1. LiYPdSn [#216]: r²SCAN+rVV10 volume of the unit cell 299.4 Å³, number of formula units Z 4
2. Ni2Ir [#71]: r²SCAN volume of the unit cell (6 atoms) 72.00 Å³
3. InGa3N2As2 [#160]: GGA-PBEsol cell volume (hexagonal axes) 425.7 Å³, number of atoms in the cell 24
4. V5Ga4 [#139]: GGA-PBEsol cell volume (18 atoms) 249.9 Å³
5. Cu2InScSe3S [P1]: PET-MAD-S 1.6 (machine-learned potential) unit cell volume 187.5 Å³, number of formula units Z 1
6. YPd2Al [P63/mmc]: r²SCAN cell volume V (8 atoms) 149.7 Å³, volume per atom 18.71 Å³
7. Sr3Sc2O5Te [P4/mmm]: GGA-PBEsol cell volume 187.2 Å³, number of atoms in the cell 11, volume per atom 17.01 Å³
8. Mg3Pt5O12 [#71]: r²SCAN volume of the unit cell (40 atoms) 445.2 Å³
9. PdPt3Al3Ge [#1]: MACE-MPA-0 (machine-learned potential) volume of the conventional unit cell (Z = 1) 118.9 Å³
10. alpha-tellurium dioxide: r²SCAN+U+rVV10 cell volume V (12 atoms) 174.8 Å³, volume per atom 14.57 Å³
11. Ni5Be4B [#123]: r²SCAN volume of the unit cell 85.00 Å³, number of atoms in the cell 10, volume per atom 8.500 Å³
12. Pd3Bi2Se [#15]: r²SCAN unit cell volume 489.4 Å³, number of atoms in the cell 24, volume per atom 20.39 Å³
13. ScZr3B8 [#191]: r²SCAN cell volume (12 atoms) 122.6 Å³
14. silica [#15]: MACE-MPA-0 (machine-learned potential) conventional cell volume 378.6 Å³, number of formula units Z 8
15. Ti2VMoSi8 [C222]: PET-MAD-S 1.6 (machine-learned potential) unit-cell volume 318.9 Å³, number of atoms in the cell 24
16. RbUBr4 [#15]: r²SCAN+U volume of the unit cell 886.1 Å³, number of atoms in the cell 24, volume per atom 36.92 Å³
17. silicon tetrachloride [#15]: r²SCAN+D3(BJ) (remark: doubtful: two programs disagree under rev-vdW-DF2) unit-cell volume (Z = 4) 553.9 Å³
18. B2 cobalt aluminide: revTPSS unit cell volume (Z = 1) 22.46 Å³, volume per atom 11.23 Å³
19. beryllium phosphorus nitride [#148]: r²SCAN unit cell volume (hexagonal axes, Z = 18) 1167 Å³
20. Ti2GaC [#160]: r²SCAN unit cell volume (hexagonal axes, 12 atoms) 163.7 Å³
21. Ti4S5 [I4/m]: TM cell volume V (18 atoms) 287.5 Å³
22. Ti8V2C3N3 [#156]: GGA-PBE conventional cell volume 184.3 Å³, number of atoms in the cell 16, volume per atom 11.52 Å³
23. Al5In3P2N2Sb4 [Cm]: PET-OMat-S (machine-learned potential) volume of the conventional unit cell 745.8 Å³, number of formula units Z 2
24. SiGe3O8 [#71]: GGA-PBEsol volume of the unit cell (24 atoms) 216.5 Å³, volume per atom 9.023 Å³
25. In2SbAs [#115]: GGA-PBEsol cell volume V 128.6 Å³, number of formula units Z 1
26. C18H10S4 [#2]: rVV10 cell volume 382.3 Å³, number of atoms in the cell 32
27. Rb3Mg2F7 [#139]: PBE0 cell volume (Z = 2) 367.2 Å³
28. KCuMnCl6 [#149]: r²SCAN+rVV10 unit cell volume (9 atoms) 227.0 Å³
29. La2NiCu [#38]: HSE unit cell volume 196.6 Å³, number of atoms in the cell 8, volume per atom 24.57 Å³
30. CdSbI [#11]: rVV10 unit cell volume (6 atoms) 236.1 Å³
31. CaCo2As2 [#139]: revTPSS volume of the unit cell (Z = 2) 158.4 Å³
32. Bi2Hg3S2Cl8 [#12]: vdW-DF2 unit cell volume 893.1 Å³, number of atoms in the cell 30